Calculated properties

Compound; Symmetry; System; Functional; Electronic heat capacity coefficient γ [mJ/(mol K²)]
Nb2CrFe3; R-3m, rhombohedral; -; PBEsol+DMFT; 23.694
(11-20) Cr4ZnC2P surface; P-6m2, hexagonal; 4.3 Å film; PBEsol+DMFT; 47.800
LaRhBN; P4/nmm, tetragonal; -; PBEsol+DMFT; 2.140
Co6Al; R-3; at 1.5 GPa; PBEsol+DMFT; 232.12